| formula | space group | method | unit cell volume [Å³] | number of formula units Z | volume per atom [Å³] |
|---|---|---|---|---|---|
| rock-salt ScAs | Fm-3m | PET-OMat-S (machine-learned potential) | 165.6 | 4 | 20.70 |